First-principles data

According to DFT-r2SCAN, monoclinic CaB6O10 (calcium hexaborate) (space group P21/c) (600 K) has a lattice thermal conductivity of 1.8 W m⁻¹ K⁻¹, a phonon thermal conductivity of the isotopically pure crystal of 1.9 W m⁻¹ K⁻¹, a lattice thermal conductivity at a grain size of 100 nm of 1.8 W m⁻¹ K⁻¹, a thermal diffusivity of the lattice of 0.58 mm²/s, a constant-volume heat capacity of 3.17 MJ/(m³ K) and a heat-capacity-weighted phonon–phonon linewidth in per cent of frequency of 5.0.

According to r2SCAN+rVV10, CuSO4 (space group P21/m) (at 300 K) has a lattice thermal conductivity of 1.6 W m⁻¹ K⁻¹, a phonon thermal conductivity of the isotopically pure crystal of 1.6 W m⁻¹ K⁻¹, a lattice thermal conductivity at a grain size of 100 nm of 1.4 W m⁻¹ K⁻¹, a thermal diffusivity of the lattice of 0.71 mm²/s, a constant-volume heat capacity of 2.25 MJ/(m³ K) and a heat-capacity-weighted phonon–phonon linewidth in per cent of frequency of 4.4.

According to DFT-r2SCAN, rhombohedral RbPt2S3 (space group R-3m) (600 K) has a lattice thermal conductivity of 1.3 W m⁻¹ K⁻¹, a phonon thermal conductivity of the isotopically pure crystal of 1.3 W m⁻¹ K⁻¹, a lattice thermal conductivity at a grain size of 100 nm of 1.1 W m⁻¹ K⁻¹, a thermal diffusivity of the lattice of 0.76 mm²/s, a constant-volume heat capacity of 1.65 MJ/(m³ K) and a heat-capacity-weighted phonon–phonon linewidth in per cent of frequency of 3.0.

At the DFT-r2SCAN level, orthorhombic Bi2O2(SeO4) (space group Ccce) (300 K) shows a phononic part of the thermal conductivity for heat flow along the crystallographic a axis of 1.9 W m⁻¹ K⁻¹, a lattice contribution to the b-axis thermal conductivity of 1.0 W m⁻¹ K⁻¹ and a κ_L,c of 1.9 W m⁻¹ K⁻¹.

At the DFT-r2SCAN level, monoclinic Cu2CdSiTeSe3 (space group Cm) (300 K) shows a phononic part of the thermal conductivity for heat flow along the crystallographic a axis of 3.3 W m⁻¹ K⁻¹, a lattice contribution to the b-axis thermal conductivity of 3.4 W m⁻¹ K⁻¹ and a κ_L,c of 3.0 W m⁻¹ K⁻¹.

At the DFT-r2SCAN level, monoclinic NaSr2AlP3 (space group C2/m) (600 K) shows a phononic part of the thermal conductivity for heat flow along the crystallographic a axis of 0.69 W m⁻¹ K⁻¹, a lattice contribution to the b-axis thermal conductivity of 0.80 W m⁻¹ K⁻¹ and a κ_L,c of 0.71 W m⁻¹ K⁻¹.

According to r2SCAN+rVV10, tetragonal CuBe2GaTe4 (space group I-42m) (300 K) has a phononic part of the thermal conductivity for heat flow along the crystallographic a axis of 22 W m⁻¹ K⁻¹, a lattice contribution to the b-axis thermal conductivity of 22 W m⁻¹ K⁻¹ and a κ_L,c of 19 W m⁻¹ K⁻¹.

At the r2SCAN+U level, triclinic BaCr2(P2O7)2 (space group P-1) (300 K) shows a phononic part of the thermal conductivity for heat flow along the crystallographic a axis of 4.4 W m⁻¹ K⁻¹, a lattice contribution to the b-axis thermal conductivity of 4.2 W m⁻¹ K⁻¹ and a κ_L,c of 4.3 W m⁻¹ K⁻¹.

According to DFT-r2SCAN, cubic KY3F10 (300 K) has a lattice thermal conductivity of 2.9 W m⁻¹ K⁻¹, a phonon thermal conductivity of the isotopically pure crystal of 2.9 W m⁻¹ K⁻¹, a lattice thermal conductivity at a grain size of 100 nm of 2.2 W m⁻¹ K⁻¹, a thermal diffusivity of the lattice of 1.1 mm²/s, a constant-volume heat capacity of 2.63 MJ/(m³ K) and a heat-capacity-weighted phonon–phonon linewidth in per cent of frequency of 3.7. Measurements on it find a thermal conductivity of 3 W/(m K) (cubic, 300 K).

According to DFT-r2SCAN, AuO (space group C2/c) (at 300 K) has a lattice thermal conductivity of 16 W m⁻¹ K⁻¹, a phonon thermal conductivity of the isotopically pure crystal of 16 W m⁻¹ K⁻¹, a lattice thermal conductivity at a grain size of 100 nm of 9.9 W m⁻¹ K⁻¹, a thermal diffusivity of the lattice of 7.5 mm²/s, a constant-volume heat capacity of 2.07 MJ/(m³ K) and a heat-capacity-weighted phonon–phonon linewidth in per cent of frequency of 0.77.

At the r2SCAN+U level, monoclinic ordered Rb0.5Na3.5CoO3 (space group C2/m) (300 K) shows a phononic part of the thermal conductivity for heat flow along the crystallographic a axis of 1.3 W m⁻¹ K⁻¹, a lattice contribution to the b-axis thermal conductivity of 1.6 W m⁻¹ K⁻¹ and a κ_L,c of 1.4 W m⁻¹ K⁻¹.

At the DFT-r2SCAN level, BaCa2Si3O9 (space group P-1) (at 300 K) shows a phononic part of the thermal conductivity for heat flow along the crystallographic a axis of 2.7 W m⁻¹ K⁻¹, a lattice contribution to the b-axis thermal conductivity of 2.3 W m⁻¹ K⁻¹ and a κ_L,c of 2.2 W m⁻¹ K⁻¹.

According to DFT-r2SCAN, monoclinic CuMg2V2O8 (space group P21/c) (600 K) has a lattice thermal conductivity of 3.5 W m⁻¹ K⁻¹, a phonon thermal conductivity of the isotopically pure crystal of 3.6 W m⁻¹ K⁻¹, a lattice thermal conductivity at a grain size of 100 nm of 2.8 W m⁻¹ K⁻¹, a thermal diffusivity of the lattice of 1.0 mm²/s, a constant-volume heat capacity of 3.40 MJ/(m³ K) and a heat-capacity-weighted phonon–phonon linewidth in per cent of frequency of 3.7.

According to DFT-r2SCAN, AgScZrS4 (space group Imma) (at 600 K) has a phononic part of the thermal conductivity for heat flow along the crystallographic a axis of 1.4 W m⁻¹ K⁻¹, a lattice contribution to the b-axis thermal conductivity of 1.2 W m⁻¹ K⁻¹ and a κ_L,c of 1.2 W m⁻¹ K⁻¹.

According to DFT-r2SCAN, triclinic ordered Hf0.875Zr0.125O2 (space group P-1) (300 K) has a lattice thermal conductivity of 9.4 W m⁻¹ K⁻¹, a phonon thermal conductivity of the isotopically pure crystal of 9.4 W m⁻¹ K⁻¹, a lattice thermal conductivity at a grain size of 100 nm of 6.1 W m⁻¹ K⁻¹, a thermal diffusivity of the lattice of 3.5 mm²/s, a constant-volume heat capacity of 2.71 MJ/(m³ K) and a heat-capacity-weighted phonon–phonon linewidth in per cent of frequency of 1.4.

According to DFT-r2SCAN, Zn2SnSiAs4 (space group I-42m) (at 600 K) has a lattice thermal conductivity of 7.6 W m⁻¹ K⁻¹, a phonon thermal conductivity of the isotopically pure crystal of 7.7 W m⁻¹ K⁻¹, a lattice thermal conductivity at a grain size of 100 nm of 3.9 W m⁻¹ K⁻¹, a thermal diffusivity of the lattice of 4.3 mm²/s, a constant-volume heat capacity of 1.75 MJ/(m³ K) and a heat-capacity-weighted phonon–phonon linewidth in per cent of frequency of 1.5.

At the DFT-r2SCAN level, monoclinic Sc2(SeO3)2(SeO4) (space group P21/c) (300 K) shows a lattice thermal conductivity of 0.93 W m⁻¹ K⁻¹, a phonon thermal conductivity of the isotopically pure crystal of 0.93 W m⁻¹ K⁻¹, a thermal diffusivity of the lattice of 0.45 mm²/s and a constant-volume heat capacity of 2.07 MJ/(m³ K).

At the DFT-r2SCAN level, HfZrO4 (space group P21) (at 600 K) shows a lattice thermal conductivity of 4.5 W m⁻¹ K⁻¹, a phonon thermal conductivity of the isotopically pure crystal of 4.5 W m⁻¹ K⁻¹, a lattice thermal conductivity at a grain size of 100 nm of 3.6 W m⁻¹ K⁻¹, a thermal diffusivity of the lattice of 1.3 mm²/s, a constant-volume heat capacity of 3.40 MJ/(m³ K) and a heat-capacity-weighted phonon–phonon linewidth in per cent of frequency of 4.0.

According to r2SCAN+rVV10, orthorhombic GaSCl (space group Pmn21) (300 K) has a phononic part of the thermal conductivity for heat flow along the crystallographic a axis of 6.7 W m⁻¹ K⁻¹, a lattice contribution to the b-axis thermal conductivity of 0.77 W m⁻¹ K⁻¹ and a κ_L,c of 2.4 W m⁻¹ K⁻¹.

According to DFT-r2SCAN, monoclinic YAuO3 (space group P21/m) (600 K) has a lattice thermal conductivity of 7.0 W m⁻¹ K⁻¹, a phonon thermal conductivity of the isotopically pure crystal of 7.0 W m⁻¹ K⁻¹, a lattice thermal conductivity at a grain size of 100 nm of 5.2 W m⁻¹ K⁻¹, a thermal diffusivity of the lattice of 2.3 mm²/s, a constant-volume heat capacity of 3.02 MJ/(m³ K) and a heat-capacity-weighted phonon–phonon linewidth in per cent of frequency of 2.6.

At the r2SCAN+rVV10 level, monoclinic ordered Hf0.5Zr0.5Se0.5S2.5 (space group Pm) (600 K) shows a phononic part of the thermal conductivity for heat flow along the crystallographic a axis of 4.1 W m⁻¹ K⁻¹, a lattice contribution to the b-axis thermal conductivity of 7.7 W m⁻¹ K⁻¹ and a κ_L,c of 0.79 W m⁻¹ K⁻¹.

At the r2SCAN+rVV10 level, monoclinic KPrSiSe4 (space group P21) (300 K) shows a lattice thermal conductivity of 0.70 W m⁻¹ K⁻¹, a phonon thermal conductivity of the isotopically pure crystal of 0.71 W m⁻¹ K⁻¹, a lattice thermal conductivity at a grain size of 100 nm of 0.59 W m⁻¹ K⁻¹, a thermal diffusivity of the lattice of 0.51 mm²/s, a constant-volume heat capacity of 1.36 MJ/(m³ K) and a heat-capacity-weighted phonon–phonon linewidth in per cent of frequency of 2.9.

At the DFT-r2SCAN level, tetragonal MgGeP2 (magnesium germanium phosphide) (space group I-42d) (600 K) shows a lattice thermal conductivity of 11 W m⁻¹ K⁻¹, a phonon thermal conductivity of the isotopically pure crystal of 11 W m⁻¹ K⁻¹, a lattice thermal conductivity at a grain size of 100 nm of 5.9 W m⁻¹ K⁻¹, a thermal diffusivity of the lattice of 5.9 mm²/s, a constant-volume heat capacity of 1.81 MJ/(m³ K) and a heat-capacity-weighted phonon–phonon linewidth in per cent of frequency of 1.6.

According to r2SCAN+U, NiTiF6 (space group R-3) (at 300 K) has a phononic part of the thermal conductivity for heat flow along the crystallographic a axis of 5.4 W m⁻¹ K⁻¹, a lattice contribution to the b-axis thermal conductivity of 5.4 W m⁻¹ K⁻¹ and a κ_L,c of 8.0 W m⁻¹ K⁻¹.